| formula | symmetry | functional | result |
|---|---|---|---|
| La2MgC | P6_3/mmc, hexagonal | r²SCAN | shortest La–C distance 2.59 Å; minimum Mg–Mg interatomic distance 3.69 Å |
| Co3TiO8 | P6_3mc, hexagonal | r2SCAN+U | shortest Co–O distance 1.85 Å; shortest Ti–O distance 1.91 Å |
| ZrFe4Al | F-43m | r²SCAN | minimum Fe–Fe interatomic distance 2.42 Å; shortest Fe–Al distance 2.85 Å; shortest Zr–Fe distance 2.85 Å |
| Mg2Se3O8 | C2/c, monoclinic | r²SCAN | shortest Se–O distance 1.67 Å; shortest Mg–O distance 2.02 Å |
| Rb5Ti2F12 | P1, triclinic | r2SCAN+U | shortest Ti–F distance 1.86 Å; shortest Rb–F distance 2.67 Å |
| C10H8N6O7 | P-1, triclinic | r2SCAN+rVV10 | shortest H–N distance 1.02 Å; shortest C–H distance 1.08 Å; shortest O–N distance 1.22 Å; shortest C–O distance 1.25 Å; shortest C–N distance 1.32 Å; minimum C–C interatomic distance 1.36 Å |
| Ag8In | I4/mmm, tetragonal | r²SCAN | minimum Ag–Ag interatomic distance 2.89 Å; shortest Ag–In distance 2.94 Å |
| inverse perovskite Yb3SnO | - | r²SCAN | shortest Yb–O distance 2.38 Å; shortest Yb–Sn distance 3.36 Å |
| MgRuZn6 | C2/m, monoclinic | r²SCAN | minimum Zn–Zn interatomic distance 2.54 Å; shortest Ru–Zn distance 2.61 Å; shortest Mg–Ru distance 2.66 Å |
| LiCo2F6 | P4_2nm, tetragonal | r2SCAN+U | shortest Co–F distance 1.88 Å; shortest Li–F distance 1.98 Å |
| Mn3Nb(PO4)6 | R3, rhombohedral | r2SCAN+U | shortest P–O distance 1.52 Å; shortest Mn–O distance 1.86 Å; shortest Nb–O distance 1.94 Å |
| Fr2Au2S3 | C2/c | r2SCAN+rVV10 | minimum S–S interatomic distance 2.14 Å; shortest Au–S distance 2.30 Å; shortest Fr–S distance 3.55 Å |
| Sr2PtSn2 | C2/m, monoclinic | r²SCAN | shortest Pt–Sn distance 2.71 Å; shortest Sr–Pt distance 3.34 Å; shortest Sr–Sn distance 3.36 Å |
| Ba8BiSb3At4 | R-3m, rhombohedral | r2SCAN+rVV10 | shortest Ba–Sb distance 3.43 Å; shortest Ba–Bi distance 3.46 Å; shortest Ba–At distance 3.77 Å |
| La4RhTe2Se | P2/m, monoclinic | r2SCAN+rVV10 | shortest La–Rh distance 2.87 Å; shortest La–Se distance 3.03 Å; shortest La–Te distance 3.19 Å |
| Bi4Cu3V2O14 | P-1 | r²SCAN | shortest V–O distance 1.69 Å; shortest Cu–O distance 1.91 Å; shortest Bi–O distance 2.24 Å |